Simulation summary

r²SCAN gives Mg₃HfNi₄ (space group P4/mmm) a cell volume of 115.6 Å³ and a number of formula units Z of 1.
TM gives CsRb2Ag3P2 (space group R-3m) a cell volume (hexagonal axes) of 671.8 Å³ and a number of atoms in the cell of 24.
r²SCAN gives La₃FeO₆ (space group Cmc2₁) a cell volume (40 atoms) of 634.0 Å³.
r²SCAN gives Si₁₅O₈N₁₄ (space group Cc) a cell volume of 1766 Å³ and a number of formula units Z of 4.
r²SCAN predicts that CsNaPdH₂ (space group I4mm) has a cell volume (Z = 2) of 225.5 Å³.
GGA-PBEsol predicts that Ca₂GaSb (space group Amm2) has a cell volume of 215.9 Å³, a number of atoms in the cell of 8 and a volume per atom of 26.99 Å³.
GGA-PBE gives La₃LuSe₆ (space group Pnnm) a cell volume of 1102 Å³ and a number of atoms in the cell of 40.
r²SCAN gives PbBeGeO₄ (space group R3) a cell volume (hexagonal axes) of 290.2 Å³, a number of atoms in the cell of 21 and a volume per atom of 13.82 Å³.
PET-OMAD-S (machine-learned potential) gives YB₂C₂ (space group I4/mcm) a cell volume (20 atoms) of 199.3 Å³.
GGA-PBE predicts that CeCu3Al6 (space group P-6m2) has a cell volume (10 atoms) of 168.1 Å³.
HSE12s gives Rh₃Ni₅ (space group I-4m2) (remark: doubtful: the cell isn't fully relaxed) a cell volume of 205.8 Å³ and a number of formula units Z of 2.
PET-OMAD-S (machine-learned potential) predicts that W₂Pt₃ (space group I4/mmm) has a cell volume of 151.0 Å³ and a number of atoms in the cell of 10.
r²SCAN+rVV10 gives Pb2Te3 (space group C2/c) a cell volume of 680.6 Å³, a number of atoms in the cell of 20 and a volume per atom of 34.03 Å³.
r²SCAN+U predicts that La₂MgCrO₆ (space group P-1) has a cell volume of 117.7 Å³ and a number of formula units Z of 1.
optB86b-vdW predicts that akimotoite (magnesium metasilicate) has a cell volume (hexagonal axes, Z = 6) of 267.6 Å³.
GGA-PBE gives HfVO₄ (space group P-4m2) a cell volume of 62.46 Å³, a number of formula units Z of 1 and a volume per atom of 10.41 Å³.
GGA-PBEsol gives BaMoSbO6 (space group P312) a cell volume of 139.4 Å³, a number of formula units Z of 1 and a volume per atom of 15.49 Å³.
r²SCAN predicts that CaLaBeAl₃Si₄ (space group P3m1) has a cell volume of 207.9 Å³ and a number of atoms in the cell of 10.
GGA-PBEsol gives HZO (HfZrO₄) (space group I-4m2) a cell volume of 168.0 Å³, a number of atoms in the cell of 12 and a volume per atom of 14.00 Å³.
r²SCAN predicts that Cs₂KTlF₆ (space group C2/m) has a cell volume of 414.4 Å³ and a number of atoms in the cell of 20.
PBEsol+SOC gives Na₂ZrAs₂ (space group P-3m1) a cell volume (Z = 1) of 113.6 Å³ and a volume per atom of 22.71 Å³.
OFR2 predicts that TiNi2Si6 (space group P-3m1) has a cell volume (9 atoms) of 126.2 Å³ and a volume per atom of 14.02 Å³.
GGA-PBEsol gives CrIrGa (space group P3m1) (remark: doubtful) a cell volume (6 atoms) of 79.87 Å³ and a volume per atom of 13.31 Å³.
GGA-PBE gives Ti₂Mo₃Co₃ (space group Amm2) a cell volume (Z = 2) of 223.0 Å³.